* TiMoN2 in P-6: PET-OMat-S (machine-learned potential) conventional cell volume 126.3 Å³, number of formula units Z 3